Cu2HgO2 (C2/m), temperature: 300 by Boltzmann equation in PET-MAD, on a structure that the potential relaxed and DFT didn't -> MLIP-BTE fraction of phonon thermal conductivity arising from intermode tunneling at room temperature 7.01 %, τ_4ph⁻¹/τ_tot⁻¹ for heat-carrying phonons at room temperature (machine-learned potential, Boltzmann equation) 20.1 %, phonon mean-free-path at a normalised accumulated thermal conductivity of 0.5 at room temperature (Peierls–Boltzmann equation, ML interatomic potential) 5.0 nm, κ_lat (a axis, 300 K, MLIP-BTE) 3.83 W/(m K), κ_lat along the b axis at room temperature from the phonon Boltzmann equation with a machine-learned potential 2.34 W/(m K), lattice thermal conductivity along the c axis at room temperature (BTE, MLIP) 3.07 W/(m K)
Zn2TaN3 (I-4m2), temperature: 300 by Boltzmann equation in PET-MAD, on a structure that the potential relaxed and DFT didn't -> MLIP-BTE fraction of phonon thermal conductivity arising from intermode tunneling at room temperature 2.35 %, τ_4ph⁻¹/τ_tot⁻¹ for heat-carrying phonons at room temperature (machine-learned potential, Boltzmann equation) 15.5 %, phonon mean-free-path at a normalised accumulated thermal conductivity of 0.5 at room temperature (Peierls–Boltzmann equation, ML interatomic potential) 17.6 nm, κ_lat (a axis, 300 K, MLIP-BTE) 8.92 W/(m K), κ_lat along the b axis at room temperature from the phonon Boltzmann equation with a machine-learned potential 8.92 W/(m K), lattice thermal conductivity along the c axis at room temperature (BTE, MLIP) 2.55 W/(m K)
Sr3PbSc2Ga2O10 (P1), temperature: 300 by Boltzmann equation in PET-MAD, on a structure that the potential relaxed and DFT didn't -> MLIP-BTE fraction of phonon thermal conductivity arising from intermode tunneling at room temperature 45.23 %, τ_4ph⁻¹/τ_tot⁻¹ for heat-carrying phonons at room temperature (machine-learned potential, Boltzmann equation) 10.7 %, phonon mean-free-path at a normalised accumulated thermal conductivity of 0.5 at room temperature (Peierls–Boltzmann equation, ML interatomic potential) 1.9 nm, κ_lat (a axis, 300 K, MLIP-BTE) 1.52 W/(m K), κ_lat along the b axis at room temperature from the phonon Boltzmann equation with a machine-learned potential 1.55 W/(m K), lattice thermal conductivity along the c axis at room temperature (BTE, MLIP) 1.52 W/(m K)
TlF3 (Pnma), temperature: 300 by Boltzmann equation in PET-MAD, on a structure that the potential relaxed and DFT didn't -> MLIP-BTE fraction of phonon thermal conductivity arising from intermode tunneling at room temperature 17.41 %, τ_4ph⁻¹/τ_tot⁻¹ for heat-carrying phonons at room temperature (machine-learned potential, Boltzmann equation) 8.2 %, phonon mean-free-path at a normalised accumulated thermal conductivity of 0.5 at room temperature (Peierls–Boltzmann equation, ML interatomic potential) 7.7 nm, κ_lat (a axis, 300 K, MLIP-BTE) 3.02 W/(m K), κ_lat along the b axis at room temperature from the phonon Boltzmann equation with a machine-learned potential 2.09 W/(m K), lattice thermal conductivity along the c axis at room temperature (BTE, MLIP) 2.10 W/(m K)
AgGaTeSe (I212121), temperature: 300 by Boltzmann equation in PET-MAD, on a structure that the potential relaxed and DFT didn't -> MLIP-BTE fraction of phonon thermal conductivity arising from intermode tunneling at room temperature 13.10 %, τ_4ph⁻¹/τ_tot⁻¹ for heat-carrying phonons at room temperature (machine-learned potential, Boltzmann equation) 26.9 %, phonon mean-free-path at a normalised accumulated thermal conductivity of 0.5 at room temperature (Peierls–Boltzmann equation, ML interatomic potential) 9.8 nm, κ_lat (a axis, 300 K, MLIP-BTE) 0.74 W/(m K), κ_lat along the b axis at room temperature from the phonon Boltzmann equation with a machine-learned potential 0.90 W/(m K), lattice thermal conductivity along the c axis at room temperature (BTE, MLIP) 0.75 W/(m K)
SrTeO3 (C2/m), temperature: 300 by Boltzmann equation in PET-MAD, on a structure that the potential relaxed and DFT didn't -> MLIP-BTE fraction of phonon thermal conductivity arising from intermode tunneling at room temperature 36.57 %, τ_4ph⁻¹/τ_tot⁻¹ for heat-carrying phonons at room temperature (machine-learned potential, Boltzmann equation) 12.0 %, phonon mean-free-path at a normalised accumulated thermal conductivity of 0.5 at room temperature (Peierls–Boltzmann equation, ML interatomic potential) 25.7 nm, κ_lat (a axis, 300 K, MLIP-BTE) 1.16 W/(m K), κ_lat along the b axis at room temperature from the phonon Boltzmann equation with a machine-learned potential 0.88 W/(m K), lattice thermal conductivity along the c axis at room temperature (BTE, MLIP) 0.77 W/(m K)
LiCu2TaS4 (P-42m), temperature: 300 by Boltzmann equation in PET-MAD, on a structure that the potential relaxed and DFT didn't -> MLIP-BTE fraction of phonon thermal conductivity arising from intermode tunneling at room temperature 2.09 %, τ_4ph⁻¹/τ_tot⁻¹ for heat-carrying phonons at room temperature (machine-learned potential, Boltzmann equation) 14.3 %, phonon mean-free-path at a normalised accumulated thermal conductivity of 0.5 at room temperature (Peierls–Boltzmann equation, ML interatomic potential) 77.1 nm, κ_lat (a axis, 300 K, MLIP-BTE) 6.54 W/(m K), κ_lat along the b axis at room temperature from the phonon Boltzmann equation with a machine-learned potential 6.54 W/(m K), lattice thermal conductivity along the c axis at room temperature (BTE, MLIP) 1.91 W/(m K)
GaCrF6 (P312), temperature: 300 by Boltzmann equation in PET-OMat, on a structure that the potential relaxed and DFT didn't -> MLIP-BTE fraction of phonon thermal conductivity arising from intermode tunneling at room temperature 2.67 %, τ_4ph⁻¹/τ_tot⁻¹ for heat-carrying phonons at room temperature (machine-learned potential, Boltzmann equation) 6.1 %, phonon mean-free-path at a normalised accumulated thermal conductivity of 0.5 at room temperature (Peierls–Boltzmann equation, ML interatomic potential) 37.6 nm, κ_lat (a axis, 300 K, MLIP-BTE) 9.56 W/(m K), κ_lat along the b axis at room temperature from the phonon Boltzmann equation with a machine-learned potential 9.56 W/(m K), lattice thermal conductivity along the c axis at room temperature (BTE, MLIP) 14.88 W/(m K)